- ordered PbS<sub>0.5</sub>Se<sub>0.25</sub>Te<sub>0.25</sub> in R-3m, rhombohedral, ordering with R-3m symmetry, 20% of pairs unlike: PBEsol total energy minus that of the R-3m configuration in which 40% of pairs are unlike 0.321 meV per atom